First-principles data

* rhombohedral uranium neptunium oxide UNpO4 (R-3m, #166): r2SCAN+U shifted to the HSE06 gap theoretical onset above band gap 0.00 eV, onset of direct absorption at 10 per μm 2.09 eV, direct absorption at 589 nm 12 per μm, efficiency of an ideal solar cell 0.5 μm thick by direct absorption 25.2 %
* NaLiRuCl6 (P-31c): r2SCAN shifted to the HSE06 gap theoretical onset above band gap 0.05 eV, onset of direct absorption at 10 per μm 1.85 eV, direct absorption at 589 nm 0.060 per μm, efficiency of an ideal solar cell 0.5 μm thick by direct absorption 17.1 %
* orthorhombic ZrGeSe3S (Cmc2_1, #36): r2SCAN+rVV10 shifted to the HSE06 gap theoretical onset above band gap 0.40 eV, onset of direct absorption at 10 per μm 2.20 eV, direct absorption at 589 nm 9.1 per μm, efficiency of an ideal solar cell 0.5 μm thick by direct absorption 21.4 %
* Hg3PuS2Cl6 (C2/m): r2SCAN+rVV10 shifted to the HSE06 gap theoretical onset above band gap 0.38 eV, onset of direct absorption at 10 per μm 3.75 eV, direct absorption at 589 nm 0.00 per μm, efficiency of an ideal solar cell 0.5 μm thick by direct absorption 12.7 %
* monoclinic Nb2Te6I (P2_1/c, #14): r2SCAN+rVV10 shifted to the HSE06 gap theoretical onset above band gap 0.07 eV, onset of direct absorption at 10 per μm 1.27 eV, direct absorption at 589 nm 28 per μm, efficiency of an ideal solar cell 0.5 μm thick by direct absorption 30.2 %
* rhombohedral Ba2SbI (R-3m, #166): r2SCAN+rVV10 shifted to the HSE06 gap theoretical onset above band gap 0.08 eV, onset of direct absorption at 10 per μm 2.15 eV, direct absorption at 589 nm 9.6 per μm, efficiency of an ideal solar cell 0.5 μm thick by direct absorption 28.3 %
* Tl2GeAs2S6 (P-3): r2SCAN+rVV10 shifted to the HSE06 gap theoretical onset above band gap 0.16 eV, onset of direct absorption at 10 per μm 2.05 eV, direct absorption at 589 nm 12 per μm, efficiency of an ideal solar cell 0.5 μm thick by direct absorption 27.1 %
* AcTeF (P-6m2): r2SCAN shifted to the HSE06 gap + SOC theoretical onset above band gap 0.23 eV, onset of direct absorption at 10 per μm 3.13 eV, direct absorption at 589 nm 2.3 per μm, efficiency of an ideal solar cell 0.5 μm thick by direct absorption 24.5 %